Computed values

Within DFT (PBEsol), CsCl-type CoAl is found to have a unit-cell volume (2 atoms) of 22.49 Å³.

Within r²SCAN+U, Fe2Zn4O7 (C2/m, no. 12) is found to have a unit-cell volume of 846.0 Å³ and a number of formula units Z of 4.

Within r²SCAN+rVV10, Ir4Pt2BaTlCsB7N7Te12 (P3, no. 143) is found to have a unit-cell volume of 803.2 Å³ and a number of atoms in the cell of 35.

Fe2Ba3O5Br2 (I213, no. 199) was studied in r²SCAN+rVV10, where its unit-cell volume (Z = 4) equals 1011 Å³.

Within DFT (PBEsol), CuAu5 (P2/m) is found to have a unit-cell volume (Z = 1) of 96.64 Å³.

Na3LaO3 (Pm-3m) was studied in DFT-LDA, where its unit-cell volume equals 110.2 Å³ and its number of atoms in the cell equals 7.

simple cubic Sb was studied in DFT (PBEsol), where its unit-cell volume (1 atom) equals 28.87 Å³.

Within MACE-MPA-0 (machine-learned potential), ZrSc2Sr3O9 (P-3m1, no. 164) is found to have a unit-cell volume of 214.3 Å³ and a number of formula units Z of 1.

elpasolite GaKCs2F6 was studied in DFT (PBE), where its unit-cell volume (40 atoms) equals 770.4 Å³ and its volume per atom equals 19.26 Å³.

Within r2SCAN meta-GGA, Ga2NiCo6Fe3 (P-3m1, no. 164) is found to have a unit-cell volume (Z = 1) of 136.2 Å³.

Y-124 (Cu4YBa2O8) was studied in MACE-MPA-0 (machine-learned potential), where its unit-cell volume equals 419.2 Å³ and its number of formula units Z equals 2.

Within r2SCAN meta-GGA, GaIrMg2 (F-43m, no. 216) is found to have a unit-cell volume of 249.1 Å³ and a number of formula units Z of 4.

Ni4PtPd2Fe (Pmmm, no. 47) was studied in r2SCAN meta-GGA, where its unit-cell volume (Z = 1) equals 100.5 Å³.

cubic GeTe was studied in r²SCAN+rVV10, where its unit-cell volume equals 210.1 Å³ and its number of formula units Z equals 4.

Within HSE06 hybrid DFT, Sc2Pt2O7 (Fd-3m, no. 227) is found to have a unit-cell volume (88 atoms) of 948.6 Å³.

YNaSSe (R3m, no. 160) was studied in WC, where its unit-cell volume (hexagonal axes, 12 atoms) equals 281.8 Å³.